{"compound": "CsGdZnTe₃", "space_group": "#63", "method": "PBE", "unit-cell volume [Å³]": 916.8, "number of atoms in the cell": 24}
{"compound": "Bi₃Se₃O", "space_group": "#176", "method": "SevenNet-0 (machine-learned potential)", "cell volume [Å³]": 400.2, "number of atoms in the cell": 14, "volume per atom [Å³]": 28.59}